Computed values

Ti3C (Immm) was studied in DFT (r2SCAN), where its cell volume equals 116.8 Å³ and its number of formula units Z equals 2. Mn3SrRb4F12 (Im-3m) was studied in r2SCAN+U, where its volume of the unit cell equals 664.4 Å³ and its number of formula units Z equals 2. VTl2LiO4 (Cmc2_1) was studied in r2SCAN+rVV10, where its unit cell volume (32 atoms) equals 512.0 Å³. Al6Zn4S13 (I-43m) was studied in DFT (r2SCAN), where its volume of the unit cell (46 atoms) equals 1056 Å³. RuCo2Ir12 (I4/m) was studied in PET-OMat-S (machine-learned potential), where its unit cell volume equals 419.8 Å³, its number of atoms in the cell equals 30 and its volume per atom equals 13.99 Å³. Within MACE-MPA-0 (machine-learned potential), Al3PAs2 (I-4m2) is found to have a volume of the unit cell (12 atoms) of 269.2 Å³. Within DFT (r2SCAN), PuBaLiO3 (P2_1/m) is found to have a unit cell volume (12 atoms) of 193.1 Å³. Within DFT (LDA), ZnBaH2O2At2 (Cm) is found to have a volume of the unit cell of 350.9 Å³ and a number of formula units Z of 2. Within Tersoff (force field), GeSi7 (Pm) is found to have a unit-cell volume of 162.7 Å³, a number of atoms in the cell of 8 and a volume per atom of 20.33 Å³. Within MACE-MPA-0 (machine-learned potential), BiPbIn (Pnma) is found to have a unit cell volume of 373.7 Å³ and a number of formula units Z of 4. Ga5AlAs6 (P3m1) was studied in PET-OMat-S (machine-learned potential), where its cell volume V equals 285.2 Å³, its number of formula units Z equals 1 and its volume per atom equals 23.76 Å³. Within hybrid DFT (HSE06), La3InO6 (Cmc21) is found to have a volume of the conventional unit cell (Z = 4) of 654.4 Å³ and a volume per atom of 16.36 Å³. Within HSEsol, InZn2NaTe4 (I-4) is found to have a unit cell volume (Z = 2) of 511.4 Å³. RuV (Imma) was studied in DFT-PBEsol, where its unit-cell volume (8 atoms) equals 104.5 Å³ and its volume per atom equals 13.06 Å³. Within DFT (r2SCAN), Ag3Ce2LiS6 (C2/m) is found to have a unit cell volume of 503.3 Å³ and a number of formula units Z of 2. Within r2SCAN+rVV10, IrPd7 (Fm-3m) is found to have a volume of the unit cell (32 atoms) of 466.6 Å³ and a volume per atom of 14.58 Å³. AlIn14Sb3As12 (P1) was studied in hybrid DFT (HSE06), where its unit cell volume (30 atoms) equals 877.8 Å³. NbWSe2Te2 (P3m1) was studied in rev-vdW-DF2, where its cell volume equals 141.3 Å³, its number of formula units Z equals 1 and its volume per atom equals 23.55 Å³. Within DFT (LDA), ZnTe (P6422) is found to have a unit cell volume (Z = 3) of 148.1 Å³. Within DFT (r2SCAN), Ti8Ni2MgLiN12 (C2/m) is found to have a volume of the conventional unit cell of 487.2 Å³ and a number of formula units Z of 2. rock-salt AlSb (Fm-3m) was studied in hybrid DFT (HSE06), where its cell volume equals 185.8 Å³ and its number of atoms in the cell equals 8. Pd2YO4 (I4_1/a) was studied in DFT (r2SCAN), where its unit-cell volume (Z = 4) equals 330.4 Å³ and its volume per atom equals 11.80 Å³. Ni2CoFe3Mn6 (Cm) was studied in MACE-MPA-0 (machine-learned potential), where its unit-cell volume (24 atoms) equals 258.2 Å³. Within DFT-PBEsol, FeScC2 (P4/nmm) is found to have a unit cell volume (8 atoms) of 79.28 Å³.